Q: What does r2SCAN+rVV10 give for ZrSe2S (space group P21/m)?
A: The vibrational entropy (50 K) is 13.2 J/(mol K), the vibrational entropy (100 K) is 42.8 J/(mol K), the vibrational entropy (200 K) is 93.6 J/(mol K), the vibrational entropy (298 K) is 129.2 J/(mol K), the vibrational entropy (600 K) is 196.0 J/(mol K) and the vibrational entropy (1000 K) is 246.4 J/(mol K).

Task: estimate the r2SCAN+rVV10 result for Cs4BiSbCl12 (space group I41/amd).
Answer: vibrational entropy (50 K) 157 J/(mol K), vibrational entropy (100 K) 347 J/(mol K), vibrational entropy (200 K) 608 J/(mol K), vibrational entropy (298 K) 776 J/(mol K), vibrational entropy (600 K) 1082 J/(mol K) and vibrational entropy (1000 K) 1310 J/(mol K)

Q: What does DFT-r2SCAN give for CuBe2GaSe4 (copper beryllium gallium selenide) (space group I-42m)?
A: The vibrational entropy (50 K) is 22.4 J/(mol K), the vibrational entropy (100 K) is 72.8 J/(mol K), the vibrational entropy (200 K) is 162.4 J/(mol K), the vibrational entropy (298 K) is 228.0 J/(mol K), the vibrational entropy (600 K) is 358.4 J/(mol K) and the vibrational entropy (1000 K) is 457.6 J/(mol K).

Task: estimate the DFT-r2SCAN result for Lu2Cu(SO4)2(TeO3)2 (space group P-1).
Answer: vibrational entropy (50 K) 44 J/(mol K), vibrational entropy (100 K) 134 J/(mol K), vibrational entropy (200 K) 300 J/(mol K), vibrational entropy (298 K) 435 J/(mol K), vibrational entropy (600 K) 729 J/(mol K) and vibrational entropy (1000 K) 976 J/(mol K)

Task: estimate the DFT-r2SCAN result for InGa2F9 (space group P321).
Answer: vibrational entropy (50 K) 19 J/(mol K), vibrational entropy (100 K) 72 J/(mol K), vibrational entropy (200 K) 182 J/(mol K), vibrational entropy (298 K) 274 J/(mol K), vibrational entropy (600 K) 461 J/(mol K) and vibrational entropy (1000 K) 608 J/(mol K)

Task: estimate the DFT-r2SCAN result for RbBS3 (space group P21/c).
Answer: vibrational entropy (50 K) 25.0 J/(mol K), vibrational entropy (100 K) 57.0 J/(mol K), vibrational entropy (200 K) 106.5 J/(mol K), vibrational entropy (298 K) 144.0 J/(mol K), vibrational entropy (600 K) 221.0 J/(mol K) and vibrational entropy (1000 K) 282.0 J/(mol K)

Task: estimate the DFT-r2SCAN result for huntite-type terbium aluminum borate (TbAl3(BO3)4).
Answer: vibrational entropy (50 K) 10 J/(mol K), vibrational entropy (100 K) 42 J/(mol K), vibrational entropy (200 K) 138 J/(mol K), vibrational entropy (298 K) 236 J/(mol K), vibrational entropy (600 K) 486 J/(mol K) and vibrational entropy (1000 K) 710 J/(mol K)

Task: estimate the DFT-r2SCAN result for Pr2TiO5 (space group Pnma).
Answer: vibrational entropy (50 K) 11.2 J/(mol K), vibrational entropy (100 K) 42.4 J/(mol K), vibrational entropy (200 K) 109.6 J/(mol K), vibrational entropy (298 K) 167.2 J/(mol K), vibrational entropy (600 K) 288.8 J/(mol K) and vibrational entropy (1000 K) 386.4 J/(mol K)

Task: estimate the DFT-r2SCAN result for Sr2YRuO6 (space group P21/c).
Answer: vibrational entropy (50 K) 16 J/(mol K), vibrational entropy (100 K) 61 J/(mol K), vibrational entropy (200 K) 153 J/(mol K), vibrational entropy (298 K) 227 J/(mol K), vibrational entropy (600 K) 382 J/(mol K) and vibrational entropy (1000 K) 505 J/(mol K)

Task: estimate the DFT-r2SCAN result for Al3BC3 (space group P63cm).
Answer: vibrational entropy (50 K) 1.4 J/(mol K), vibrational entropy (100 K) 10.5 J/(mol K), vibrational entropy (200 K) 42.7 J/(mol K), vibrational entropy (298 K) 78.4 J/(mol K), vibrational entropy (600 K) 168.7 J/(mol K) and vibrational entropy (1000 K) 249.2 J/(mol K)

Q: What does r2SCAN+U give for Ba2Ni(BO3)2 (space group C2/m)?
A: The vibrational entropy (50 K) is 20 J/(mol K), the vibrational entropy (100 K) is 65 J/(mol K), the vibrational entropy (200 K) is 153 J/(mol K), the vibrational entropy (298 K) is 223 J/(mol K), the vibrational entropy (600 K) is 375 J/(mol K) and the vibrational entropy (1000 K) is 504 J/(mol K).

Task: estimate the r2SCAN+U result for double perovskite Sr2FeSbO6 (space group P21/c).
Answer: vibrational entropy (50 K) 14 J/(mol K), vibrational entropy (100 K) 57 J/(mol K), vibrational entropy (200 K) 147 J/(mol K), vibrational entropy (298 K) 220 J/(mol K), vibrational entropy (600 K) 374 J/(mol K) and vibrational entropy (1000 K) 497 J/(mol K)

Q: What does r2SCAN+rVV10 give for KNdTe2 (space group R-3m)?
A: The vibrational entropy (50 K) is 31.6 J/(mol K), the vibrational entropy (100 K) is 80.4 J/(mol K), the vibrational entropy (200 K) is 143.2 J/(mol K), the vibrational entropy (298 K) is 182.0 J/(mol K), the vibrational entropy (600 K) is 250.8 J/(mol K) and the vibrational entropy (1000 K) is 301.6 J/(mol K).

Q: What does r2SCAN+rVV10 give for RbS3 (rubidium sulfide) (space group P-1)?
A: The vibrational entropy (50 K) is 32.4 J/(mol K), the vibrational entropy (100 K) is 70.4 J/(mol K), the vibrational entropy (200 K) is 122.4 J/(mol K), the vibrational entropy (298 K) is 156.8 J/(mol K), the vibrational entropy (600 K) is 222.4 J/(mol K) and the vibrational entropy (1000 K) is 272.4 J/(mol K).

Q: What does r2SCAN+U give for holmium chromate (HoCrO4) (space group I4122)?
A: The vibrational entropy (50 K) is 7.8 J/(mol K), the vibrational entropy (100 K) is 31.8 J/(mol K), the vibrational entropy (200 K) is 82.2 J/(mol K), the vibrational entropy (298 K) is 123.0 J/(mol K), the vibrational entropy (600 K) is 211.2 J/(mol K) and the vibrational entropy (1000 K) is 283.2 J/(mol K).

Task: estimate the r2SCAN+U result for CaV(BO3)2 (space group P-1).
Answer: vibrational entropy (50 K) 5 J/(mol K), vibrational entropy (100 K) 28 J/(mol K), vibrational entropy (200 K) 87 J/(mol K), vibrational entropy (298 K) 142 J/(mol K), vibrational entropy (600 K) 273 J/(mol K) and vibrational entropy (1000 K) 387 J/(mol K)